Simulation summary

Ba3PoO6 (space group P21/c) was studied in DFT (r2SCAN), where its field gradient Vzz (Po) equals -2.62 ×10²¹ V/m² and its field gradient's asymmetry (Po) equals 0.92.
κ-Hf<sub>9</sub>Mo<sub>4</sub>Ni was studied in DFT (r2SCAN), where its field gradient Vzz (Ni) equals 7.09 ×10²¹ V/m², its field gradient's asymmetry (Ni) equals 0.00, its quadrupole coupling size (Ni) equals 27.8 MHz and its highest NQR line (Ni) equals 13.9 MHz.
Au<sub>7</sub>Sn (space group C2/m, #12) was studied in DFT (r2SCAN), where its field gradient Vzz (Sn) equals 2.39 ×10²¹ V/m² and its field gradient's asymmetry (Sn) equals 0.75.
Within DFT (r2SCAN), Na<sub>2</sub>In<sub>2</sub>B<sub>2</sub>P<sub>4</sub>O<sub>16</sub>(OH)<sub>2</sub> (space group P2<sub>1</sub>/c, #14) is found to have a field gradient Vzz (B) of -0.27 ×10²¹ V/m², a field gradient's asymmetry (B) of 0.81, a quadrupole coupling size (B) of 0.265 MHz and a highest NQR line (B) of 0.146 MHz.
Within DFT (r2SCAN), K<sub>3</sub>Bi<sub>2</sub>V<sub>3</sub>O<sub>12</sub> (space group C2/c, #15) is found to have a field gradient Vzz (Bi) of -27.1 ×10²¹ V/m², a field gradient's asymmetry (Bi) of 0.13, a quadrupole coupling size (Bi) of 276 MHz and a highest NQR line (Bi) of 46.0 MHz.
Within DFT (r2SCAN), Cr2MnSi (space group Immm) is found to have a field gradient Vzz (Cr) of 0.88 ×10²¹ V/m², a field gradient's asymmetry (Cr) of 0.21, a quadrupole coupling size (Cr) of 3.20 MHz, a highest NQR line (Cr) of 1.61 MHz, a field gradient Vzz (Mn) of -3.64 ×10²¹ V/m² and a field gradient's asymmetry (Mn) of 0.79.
TaFe<sub>2</sub>Ni (space group P4/mmm, #123) was studied in DFT (r2SCAN), where its field gradient Vzz (Ta) equals -1.20 ×10²¹ V/m², its field gradient's asymmetry (Ta) equals 0.00, its quadrupole coupling size (Ta) equals 92.1 MHz, its highest NQR line (Ta) equals 19.7 MHz, its field gradient Vzz (Fe) equals -2.73 ×10²¹ V/m² and its field gradient's asymmetry (Fe) equals 0.56.
RbPtWO6 (space group Imma) was studied in DFT (r2SCAN), where its field gradient Vzz (Rb) equals -0.54 ×10²¹ V/m², its field gradient's asymmetry (Rb) equals 0.41, its quadrupole coupling size (Rb) equals 1.74 MHz, its highest NQR line (Rb) equals 0.893 MHz, its field gradient Vzz (W) equals 16.4 ×10²¹ V/m² and its field gradient's asymmetry (W) equals 0.65.
Sc<sub>3</sub>AgO (space group Cmcm, #63) was studied in DFT (r2SCAN), where its field gradient Vzz (Ag) equals 9.06 ×10²¹ V/m², its field gradient's asymmetry (Ag) equals 0.69, its field gradient Vzz (O) equals 1.11 ×10²¹ V/m², its field gradient's asymmetry (O) equals 0.17, its quadrupole coupling size (O) equals 0.689 MHz and its highest NQR line (O) equals 0.205 MHz.
Within DFT (r2SCAN), CeRhSn (space group P-62m, #189) is found to have a field gradient Vzz (Sn) of 8.53 ×10²¹ V/m² and a field gradient's asymmetry (Sn) of 0.54.
Y<sub>2</sub>MgPtO<sub>6</sub> (space group P2<sub>1</sub>/c, #14) was studied in DFT (r2SCAN), where its field gradient Vzz (Y) equals -8.47 ×10²¹ V/m², its field gradient's asymmetry (Y) equals 0.47, its field gradient Vzz (Mg) equals -0.36 ×10²¹ V/m², its field gradient's asymmetry (Mg) equals 0.85, its quadrupole coupling size (Mg) equals 1.71 MHz and its highest NQR line (Mg) equals 0.464 MHz.
Within DFT (r2SCAN), La<sub>3</sub>ZnGa<sub>2</sub> (space group P4/mmm, #123) is found to have a field gradient Vzz (Zn) of 1.24 ×10²¹ V/m², a field gradient's asymmetry (Zn) of 0.00, a quadrupole coupling size (Zn) of 3.67 MHz, a highest NQR line (Zn) of 1.10 MHz, a field gradient Vzz (Ga) of -3.06 ×10²¹ V/m² and a field gradient's asymmetry (Ga) of 0.00.